Computed values

Q: What does r²SCAN give for tetragonal Mn2ZnIn [P4/mmm]?
A: The size of the Zn NMR quadrupolar coupling CQ is 9.92 MHz, the maximum zinc nuclear quadrupole resonance (NQR) frequency is 2.98 MHz, the EFG tensor eigenvalue Vzz for In is 6.45 ×10²¹ V/m², the asymmetry parameter of the electric field gradient at In is 0.69, the size of the In NMR quadrupolar coupling CQ is 120 MHz and the maximum indium nuclear quadrupole resonance (NQR) frequency is 19.3 MHz.